HSE06 gives SnZnCu2SeS3 (P1) a unit-cell volume (Z = 1) of 167.8 Å³ and a volume per atom of 20.98 Å³.
r²SCAN gives RbCuTe (Cmcm) a volume of the conventional unit cell (12 atoms) of 440.5 Å³.
r²SCAN predicts that CdCa3O4 (Pmmm) has a unit-cell volume (8 atoms) of 109.4 Å³.
SOGGA predicts that VWP2 (P-3m1) has a volume of the unit cell (4 atoms) of 53.57 Å³.
PBEsol gives KCsGeCl6 (F-43m) a volume of the unit cell of 997.5 Å³ and a number of atoms in the cell of 36.
PET-OMat-S (machine-learned potential) predicts that Ni2WTiSi2 (P21/m) has a conventional cell volume (Z = 2) of 155.1 Å³.
GFN1-xTB (tight binding) predicts that Ga4NAs3 (Cm) has a volume of the conventional unit cell of 333.2 Å³, a number of atoms in the cell of 16 and a volume per atom of 20.82 Å³.
HSEsol gives MgCd2WO6 (R3) a volume of the unit cell (hexagonal axes, 30 atoms) of 357.9 Å³ and a volume per atom of 11.93 Å³.
r2SCAN+rVV10 gives GaCu4MnBa4 (P2/m) a volume of the unit cell of 309.8 Å³, a number of atoms in the cell of 10 and a volume per atom of 30.98 Å³.
r²SCAN predicts that AlSiCN (Pna21) has a unit cell volume (16 atoms) of 166.2 Å³ and a volume per atom of 10.39 Å³.
PBEsol gives Pt2LaMg2 (Fmmm) a cell volume V (Z = 4) of 413.7 Å³.
PBEsol gives Zr2HfN3 (I4/mmm) a volume of the conventional unit cell (12 atoms) of 139.8 Å³.
r²SCAN gives Al6ScLa (P-6m2) a unit-cell volume (8 atoms) of 159.2 Å³.
r²SCAN predicts that Sc5Ge3 (P63/mcm) has a unit cell volume (Z = 2) of 321.9 Å³.
rev-vdW-DF2 gives TaSnS3Se (P3m1) a cell volume V (6 atoms) of 132.8 Å³.
HSE06 predicts that Sr2AsI (R-3m) has a conventional cell volume (hexagonal axes) of 435.8 Å³, a number of formula units Z of 3 and a volume per atom of 36.31 Å³.